First-principles data

| compound | space group | theory | remark | result |
|---|---|---|---|---|
| Cu2HgSnSe2Te2 | P1 | DFT-r2SCAN | - | unit-cell volume (8 atoms) 219.3 Å³ |
| Sn4Cd5PbSe2Te8 | Amm2 | DFT-PBEsol | - | unit-cell volume (Z = 2) 1137 Å³ |
| HfTiVN3 | P-3m1 | DFT-PBEsol | - | unit-cell volume 116.5 Å³; number of atoms in the cell 12 |
| YSc2InN4 | I-4m2 | PET-MAD-S 1.6 (machine-learned potential) | - | unit-cell volume (16 atoms) 201.0 Å³ |
| NaAgNi2V2O8 | P-1 | r²SCAN+U+rVV10 | - | unit-cell volume 372.1 Å³; number of atoms in the cell 28; volume per atom 13.29 Å³ |
| Sr2Rh3Sn4 | Fmmm | DFT-r2SCAN | - | unit-cell volume (36 atoms) 837.0 Å³; volume per atom 23.25 Å³ |
| MgZrInGa | Pmmm | DFT-r2SCAN | - | unit-cell volume (4 atoms) 78.64 Å³ |
| OsO4 | C2/c | revPBE | it relaxed far from the starting structure | unit-cell volume (Z = 4) 721.4 Å³; volume per atom 36.07 Å³ |
| GeSiTe3 | P21/c | r²SCAN+rVV10 | - | unit-cell volume 666.0 Å³; number of formula units Z 4 |
| V2SiAs2S2 | P-6m2 | DFT (LDA) | - | unit-cell volume (7 atoms) 117.7 Å³; volume per atom 16.81 Å³ |
| CaC2-II | C2/c | DFT-HSE06 | - | unit-cell volume 193.6 Å³; number of formula units Z 4 |
| orthorhombic CaCl2 | Pnnm | vdW-DF3-opt2 | - | unit-cell volume 163.0 Å³; number of atoms in the cell 6 |